Compound & Symmetry & Functional & Result \\
\hline
phenakite-type Be$_{2}$GeO$_{4}$ & - & r2SCAN+rVV10 & frequency of the softest optical mode at the Brillouin-zone center 125 cm^-1; highest zone-centre vibrational frequency including the LO shift 1014 cm^-1 \\
NaLiBe$_{2}$F$_{6}$ & C2/c & r2SCAN+rVV10 & frequency of the softest optical mode at the Brillouin-zone center 96 cm^-1; highest zone-centre vibrational frequency including the LO shift 1068 cm^-1 \\
HgGaBSe$_{4}$ & I$\bar{4}$ & r2SCAN+rVV10 & frequency of the softest optical mode at the Brillouin-zone center 51 cm^-1; highest zone-centre vibrational frequency including the LO shift 586 cm^-1 \\
In2TeSe4 & I4/m & r2SCAN+rVV10 & frequency of the softest optical mode at the Brillouin-zone center 52 cm^-1; highest zone-centre vibrational frequency including the LO shift 244 cm^-1 \\
CsPb2ClF4 & P4mm & r2SCAN+rVV10 & frequency of the softest optical mode at the Brillouin-zone center 34 cm^-1; highest zone-centre vibrational frequency including the LO shift 344 cm^-1; mean wavenumber of the polar vibrational modes 65 cm^-1 \\
InTeCl & Pm & r2SCAN+rVV10 & frequency of the softest optical mode at the Brillouin-zone center 23 cm^-1; highest zone-centre vibrational frequency including the LO shift 343 cm^-1 \\
Zn$_{3}$BeTe$_{4}$ & I$\bar{4}$2m & r2SCAN+rVV10 & frequency of the softest optical mode at the Brillouin-zone center 62 cm^-1; highest zone-centre vibrational frequency including the LO shift 448 cm^-1 \\
MgAl$_{2}$Se$_{4}$ & R$\bar{3}$m & r2SCAN+rVV10 & frequency of the softest optical mode at the Brillouin-zone center 42 cm^-1; highest zone-centre vibrational frequency including the LO shift 481 cm^-1 \\
ScOI & P2$_{1}$/c & r2SCAN+D4 & frequency of the softest optical mode at the Brillouin-zone center 12 cm^-1; highest zone-centre vibrational frequency including the LO shift 597 cm^-1 \\
NaMgPO$_{4}$ & Pnma & r2SCAN+rVV10 & frequency of the softest optical mode at the Brillouin-zone center 84 cm^-1; highest zone-centre vibrational frequency including the LO shift 1176 cm^-1 \\
ordered LiI$_{0.5}$Br$_{0.5}$ & Pna2$_{1}$ & r2SCAN+rVV10 & frequency of the softest optical mode at the Brillouin-zone center 34 cm^-1; highest zone-centre vibrational frequency including the LO shift 365 cm^-1 \\
PdSeO$_{3}$ & C2/m & r2SCAN+rVV10 & frequency of the softest optical mode at the Brillouin-zone center 93 cm^-1; highest zone-centre vibrational frequency including the LO shift 830 cm^-1 \\